Simulation summary

HSE06 gives half-Heusler ZrNiSn [No. 216] a magnetic moment of 0.00 μB per atom.
r²SCAN gives HfCuGaAl [Pmmm] an absorption of a small sphere in water (400 to 700 nm) of 13 μm²/μm³ and an absorption of a small sphere in water (700 to 1350 nm) of 6.8 μm²/μm³.
r²SCAN+rVV10 predicts that tetragonal GeO₂(100) with a monoclinic Co₂Al₉(001) overlayer has a shortest distance across of 1.74 Å and an interface dipole of -1.65 eV.
r²SCAN gives Mg₆PtAg₂ [No. 164] a plasma frequency of 6.91 eV, a rms Fermi velocity of 10.7 ×10⁵ m/s, a resistivity times mean free path of 11.3 ×10⁻¹⁶ Ω m², a lowest plasma frequency of 6.57 eV, a highest plasma frequency of 7.08 eV and a resistivity times mean free path along best axis of 11.0 ×10⁻¹⁶ Ω m².
HSE06 + SOC gives As₂Se₂S [No. 166] a undoped Seebeck coefficient (a, 600 K) of -299 μV/K, a undoped Seebeck coefficient (a, 900 K) of -183 μV/K, a undoped Seebeck coefficient (c, 600 K) of 330 μV/K and a undoped Seebeck coefficient (c, 900 K) of 248 μV/K.
r²SCAN gives SrAu2GaGe [P4/nmm] a states at Fermi level with spin-orbit coupling of 0.41 per eV per atom.
r²SCAN+rVV10 gives C13H9AuCl3N [P-1] a nearest neighbours (H–C) of 1.08 Å, a nearest neighbours (N–C) of 1.36 Å, a nearest neighbours (C–C) of 1.37 Å, a nearest neighbours (N–Au) of 2.07 Å and a nearest neighbours (Au–Cl) of 2.28 Å.
r²SCAN predicts that La on Zr's site next to Sr on Hf's site in HfZrO4 [Pc] (an ordered alloy) (remark: the host may rearrange around La_Zr–Sr_Hf(+2); the host may rearrange around Sr_Hf(+2)) has a binding energy (positive if they attract) (La_Zr(0) + Sr_Hf(+2) → La_Zr–Sr_Hf(+2)) of 0.14 eV.
r²SCAN shifted to the HSE06 gap predicts that La₅O₄(TeO₃)₂Cl₃ [No. 12] has a refractive index at 589 nm (at 21° from c) of 1.92, a refractive index at 589 nm (along b) of 1.97 and a refractive index at 589 nm (at 19° from a) of 2.02.
SevenNet-l3i5 (machine-learned potential) predicts that V₄CN [No. 164] has a lowest optical phonon at the zone centre (negative if imaginary) of 74.14 cm⁻¹.
r²SCAN gives Sc₃ZnO [No. 63] an interband ε2 (0.5 eV) of 66, an interband ε2 (0.75 eV) of 39, an interband ε2 (1 eV) of 26, an interband ε2 (1.25 eV) of 20, an interband ε2 (1.5 eV) of 16 and an interband ε2 (2 eV) of 13.
r²SCAN gives BiTi₂O₄ [No. 9] a volume of 15.5 Å³ per atom.
r²SCAN gives YMg2Zn [F-43m] a nearest neighbours (Mg–Mg) of 3.04 Å, a nearest neighbours (Y–Mg) of 3.04 Å and a nearest neighbours (Y–Zn) of 3.04 Å.
r²SCAN gives SrZnO2 [Pnma] an elastic constant (C44) of 68.3 GPa, an elastic constant (C55) of 29.7 GPa and an elastic constant (C66) of 51.2 GPa.
r²SCAN predicts that a (0001)-oriented surface of BaGa₂O₄ [No. 182] (outermost layer Ga, subsurface 3 O, from the bulk band edges) has a surface ionization energy of 6.70 eV.
HSE06 predicts that Bi₂O₃ [No. 199] has a computed band gap of 3.25 eV. As measured, Bi2O3 (α, monoclinic, P21/c) has a band gap of 2.85 eV.
r²SCAN predicts that a (010)-oriented surface of K₂LiAlP₂ [No. 72] (outermost layer K, subsurface P, from the bulk band edges) (remark: The ionisation energy lies outside the usual range, so it may be wrong) has a surface electron affinity of -0.49 eV.
r²SCAN+rVV10 gives Ba4PSe2Cl [P2/m] an electrons per atom (filled shells, Cl 3p) of 5.8 and a band centre from the valence band top (filled shells, Cl 3p) of -5.33 eV.
r²SCAN+rVV10 gives TlHIBr [R3m] a field gradient Vzz (I) of 19.4 ×10²¹ V/m², a field gradient's asymmetry (I) of 0.00, a quadrupole coupling size (I) of 323 MHz, a highest NQR line (I) of 97.0 MHz, a field gradient Vzz (Br) of 45.2 ×10²¹ V/m² and a field gradient's asymmetry (Br) of 0.00.
GGA-PBEsol gives PdSnTe [No. 216] an elastic Debye temperature of 189.3 K.
GGA-PBEsol predicts that BaSrLaFeO6 [F-43m] (remark: not the ground state) has a magnetic moment of 0.30 μB per atom.
HSE06 predicts that NaLiIrF₆ [No. 163] has a sizes of the largest moments within atomic spheres (Ir) of 0.55 μB.
r²SCAN predicts that BaCu5As3 [Cmcm] has a formation energy of -0.36 eV per atom.
r²SCAN gives Sr₅NiPd₂Zn₂ [No. 36] a density of 4.87 g/cm³, a cohesive energy of 2.83 eV/atom and a states at Fermi level of 0.51 per eV per atom.